First-principles data

formula; space group; case; theory; result; experimental value
Pt6AgAu; P4/mmm; 1 + 1 superlattice; r2SCAN; calculated E_gap 0.00 eV; -
calcium titanate; Pca21; -; r2SCAN; ε_elec from r2SCAN 5.30; CaTiO3 (perovskite, Pnma): electronic permittivity 6.3
Rb4La3AcSe8; R-3m; -; r2SCAN+rVV10; "energy above the ground-state hull 2 meV per atom; cohesive energy (E_coh) 4.68 eV/atom; density 4.91 g/cm³; ΔEf with SOC -2.086 eV/atom"; -
Hf2ZrS4Te2; P3m1; -; r2SCAN+D3(BJ); min. optical phonon freq. at Γ (imag. as negative) 18.05 cm-1; -
CsGdPo2; R-3m; -; r2SCAN+rVV10; "distance between the nearest gadolinium and polonium atoms 3.21 Å; distance between the nearest cesium and polonium atoms 3.84 Å"; -
CaBi2O6; P-31m; -; r2SCAN; "pressure derivative of the band gap 21.9 meV/GPa; calculated hydrostatic deformation potential of the gap (dE_g/dlnV) -1.77 eV; calculated dE_g^dir/d ln V -0.87 eV; bulk modulus (K) 80.7 GPa"; -
BaAu4Se3; Cmcm; -; MACE-MPA-0 (machine-learned potential); cell volume per atom 24.7 Å³/atom; -
Rh(001) on WO3(010) (monoclinic tungsten trioxide structure); -; -; r2SCAN+rVV10 with HSE06 band edges; Schottky barrier height for electrons 0.0546 eV; -